Computed values

compound	space group	theory	result
Ba3MgSb2O9	P63/mmc	DFT-PBE	volume of the unit cell 443.4 Å³; number of formula units Z 2; volume per atom 14.78 Å³
intermetallic TiZnIn₂	P4/mmm, No. 123	DFT-HSE06	volume of the unit cell (4 atoms) 74.52 Å³
intermetallic TaW₃	Cmmm, No. 65	DFT-PBE	volume of the unit cell 132.5 Å³; number of atoms in the cell 8
TaNbW₂C₂ (tantalum niobium tungsten carbide)	Pm, No. 6	DFT-r2SCAN	volume of the unit cell 78.82 Å³; number of formula units Z 1; volume per atom 13.14 Å³
Ba₄Sb₂O	I4mm, No. 107	LC-ωPBE	volume of the unit cell (14 atoms) 504.0 Å³
K₂MnCl₆ (potassium hexachloromanganate(IV))	Fm-3m, No. 225	r2SCAN+U	volume of the unit cell 916.2 Å³; number of formula units Z 4
HfSnS₄ (hafnium tin sulfide)	P3m1, No. 156	r2SCAN+D3(BJ)	volume of the unit cell (6 atoms) 136.3 Å³
P₂S₃ (diphosphorus trisulfide)	Pnma, No. 62	rVV10	volume of the unit cell 423.0 Å³; number of atoms in the cell 20; volume per atom 21.15 Å³